DFT results

r2SCAN predicts that SrCoIrAs2 in I-4m2 has a Sr 4d PDOS at EF (states/eV/Sr atom) of 0.36, a Co 3d PDOS at EF (states/eV/Co atom) of 0.59, an Ir 5d PDOS at EF (states/eV/Ir atom) of 0.43, an As 4s PDOS at EF (states/eV/As atom) of 0.021 and an As 4p PDOS at EF (states/eV/As atom) of 0.27.